{"compound": "amorphous Si2N2O", "system": "Ge on Si's site", "method": "HSE06", "remark": "this method missed its lab check in oxides; a learned potential made the glass; often inside a band", "standard deviation over sites of the vertical charge transition level above the VBM, charge -1 to -2 [eV]": 0.46}